Q: What does r²SCAN shifted to the HSE06 gap give for cubic IrMnTiSi (No. 216)?
A: The α_direct at λ = 589 nm is 0.027 per μm and the η_max of an ideal 0.5 μm thick solar cell (direct transitions only) is 8.4 %.

Q: What does r²SCAN+rVV10 shifted to the HSE06 gap give for Ba4SiAs4 (P-43n)?
A: The α_direct at λ = 589 nm is 18 per μm and the η_max of an ideal 0.5 μm thick solar cell (direct transitions only) is 29.0 %.